WCo$_{5}$ in P-62m, (10-10)-oriented surface, 3.8 Å thick film
functional: PBEsol+DMFT
electronic specific-heat coefficient γ: 118.50 mJ/(mol K²)